First-principles data

r²SCAN predicts that Zr$_{3}$V$_{2}$Sn$_{3}$C (space group P6$_{3}$/mcm) has a crystal density of 7.70 g/cm³, a decomposition energy (negative if stable) of 10 meV per atom, a cohesive energy E$_{c}$ of 5.45 eV per atom and a total density of states (TDOS) at E$_{F}$ of 0.22 per eV per atom.
r²SCAN predicts that ScIn2Te3 (space group P-3m1) has a crystal density of 5.94 g/cm³, a decomposition energy (negative if stable) of 79 meV per atom, a cohesive energy E$_{c}$ of 3.37 eV per atom and a total density of states (TDOS) at E$_{F}$ of 0.34 per eV per atom.
r²SCAN+D3 gives Bi$_{2}$O$_{2}$(TeO$_{3}$) (space group Cmc2$_{1}$) a ΔE$_{f}$ of -1.27 eV per atom.
DD-RSH-CAM with spin-orbit coupling gives B2 CsAu a theoretical DD-RSH-CAM minimum direct gap minus fundamental gap of 0.27 eV.
r²SCAN+rVV10 predicts that the ZrSiSe(001) surface (space group P4/nmm) has an E$_{vac}$ − E$_{F}$ of 4.88 eV.
MACE-MPA-0 (machine-learned potential) predicts that TiNbCN (space group P4/mmm) has a lowest zone-center optical phonon frequency (negative if imaginary) of 177.1 cm^-1.
r²SCAN+U+rVV10 gives Na$_{2}$CoCl$_{4}$ (space group Pnma) a crystal density of 2.40 g/cm³ and a decomposition energy (negative if stable) of 23 meV per atom.
r²SCAN predicts that ordered MoMn$_{2}$Ga$_{0.5}$Al$_{0.5}$ (space group R$\bar{3}$m) has a crystal density of 7.32 g/cm³, a cohesive energy E$_{c}$ of 3.93 eV per atom and a total density of states (TDOS) at E$_{F}$ of 0.44 per eV per atom.
r²SCAN gives LiCoSi (space group P4/nmm) a crystal density of 3.71 g/cm³, a cohesive energy E$_{c}$ of 3.96 eV per atom and a total density of states (TDOS) at E$_{F}$ of 0.25 per eV per atom.
r²SCAN predicts that La2HgSb4 (space group P-4m2) has a crystal density of 7.52 g/cm³, a decomposition energy (negative if stable) of 3 meV per atom, a cohesive energy E$_{c}$ of 3.53 eV per atom and a total density of states (TDOS) at E$_{F}$ of 0.36 per eV per atom.
r²SCAN+U predicts that K2FeF4 (space group I4/mmm) has a crystal density of 3.11 g/cm³ and a decomposition energy (negative if stable) of -5 meV per atom.
the learned potential PET-MAD, at its own relaxed structure and not DFT's predicts that ScBe (space group Pm-3m) has a volume V after geometry optimisation with a machine-learned force field of 16.07 A^3/atom, a formation energy ΔE$_{f}$ with structures relaxed and evaluated by a machine-learned interatomic potential of -0.099 eV per atom and a formation energy with respect to competing phases, with relaxations and energies from the same ML interatomic potential of 31 meV per atom.